Simulation summary

Cd2ZnS2Te (space group P3m1, no. 156) was studied in Stillinger-Weber (force field), where its G_VRH equals 32.74 GPa, its Hill-averaged Young's modulus equals 84.67 GPa, its second-order elastic constant C11 equals 120.7 GPa, its second-order elastic constant C12 equals 51.05 GPa, its second-order elastic constant C13 equals 40.28 GPa and its second-order elastic constant C33 equals 110.5 GPa.
Ba4AsTe2Br (space group I4/mmm, no. 139) was studied in GGA-PBEsol, where its G_VRH equals 16.77 GPa, its Hill-averaged Young's modulus equals 42.46 GPa, its second-order elastic constant C11 equals 77.83 GPa, its second-order elastic constant C12 equals 9.28 GPa and its second-order elastic constant C13 equals 10.69 GPa.
LaCu2Pt3 (space group Cmmm, no. 65) was studied in MACE-MPA-0 (machine-learned potential), where its G_VRH equals 53.16 GPa, its Hill-averaged Young's modulus equals 142.3 GPa, its Hill-averaged Poisson ratio equals 0.338, its aggregate compressional wave velocity V_P equals 4.043 km/s, its aggregate shear-wave velocity V_S equals 2.000 km/s and its θ_D from elastic constants equals 256.3 K.
ZrTi2VGe2 (space group P4mm) was studied in PET-OMat-S (machine-learned potential), where its G_VRH equals 47.22 GPa, its Hill-averaged Young's modulus equals 125.4 GPa, its second-order elastic constant C11 equals 140.7 GPa, its second-order elastic constant C12 equals 115.2 GPa, its second-order elastic constant C13 equals 88.42 GPa and its second-order elastic constant C33 equals 246.5 GPa.
Within GGA-PBEsol, ZrCu3S4 (space group P-43m) is found to have a G_VRH of 17.91 GPa, a Hill-averaged Young's modulus of 46.26 GPa, a second-order elastic constant C11 of 84.92 GPa, a second-order elastic constant C12 of 13.08 GPa, a second-order elastic constant C44 of 10.78 GPa and a Hill-averaged Poisson ratio of 0.292.
Hg4CdSSe4 (space group Imm2, no. 44) was studied in GGA-PBEsol, where its G_VRH equals 14.83 GPa, its Hill-averaged Young's modulus equals 40.70 GPa, its Hill-averaged Poisson ratio equals 0.372, its aggregate compressional wave velocity V_P equals 3.125 km/s, its aggregate shear-wave velocity V_S equals 1.411 km/s and its θ_D from elastic constants equals 155.7 K.
Within GFN1-xTB (tight binding), SiSn (space group P63mc, no. 186) is found to have a G_VRH of 22.47 GPa, a Hill-averaged Young's modulus of 60.31 GPa, a second-order elastic constant C11 of 92.54 GPa, a second-order elastic constant C12 of 51.46 GPa, a second-order elastic constant C13 of 40.68 GPa and a second-order elastic constant C33 of 122.4 GPa.
SrPo (space group Fm-3m) was studied in PET-MAD-S 1.6 (machine-learned potential), where its G_VRH equals 20.14 GPa, its Hill-averaged Young's modulus equals 50.30 GPa, its second-order elastic constant C11 equals 75.21 GPa, its second-order elastic constant C12 equals 12.45 GPa, its second-order elastic constant C44 equals 14.85 GPa and its Hill-averaged Poisson ratio equals 0.249.
AlGa3Se6 (space group P1, no. 1) was studied in PET-OMAD-S (machine-learned potential), where its G_VRH equals 22.40 GPa, its Hill-averaged Young's modulus equals 54.03 GPa, its Hill-averaged Poisson ratio equals 0.206, its aggregate compressional wave velocity V_P equals 3.545 km/s, its aggregate shear-wave velocity V_S equals 2.157 km/s and its θ_D from elastic constants equals 244.3 K.
Within PET-MAD-S 1.6 (machine-learned potential), SnGe3Pb8 (space group P3m1) is found to have a G_VRH of 14.26 GPa, a Hill-averaged Young's modulus of 38.11 GPa, a second-order elastic constant C11 of 60.77 GPa, a second-order elastic constant C12 of 29.02 GPa, a second-order elastic constant C13 of 26.43 GPa and a second-order elastic constant C33 of 63.83 GPa.
CsK5As2 (space group P3m1, no. 156) was studied in r²SCAN, where its G_VRH equals 6.19 GPa, its Hill-averaged Young's modulus equals 16.19 GPa, its second-order elastic constant C11 equals 24.34 GPa, its second-order elastic constant C12 equals 12.49 GPa and its second-order elastic constant C13 equals 6.22 GPa.
Within SevenNet-0+D3(BJ) (machine-learned potential), HgIn4P4S (space group R3m, no. 160) is found to have a G_VRH of 21.72 GPa, a Hill-averaged Young's modulus of 58.17 GPa, a second-order elastic constant C11 of 92.15 GPa, a second-order elastic constant C12 of 43.92 GPa, a second-order elastic constant C13 of 42.49 GPa and a second-order elastic constant C33 of 99.71 GPa.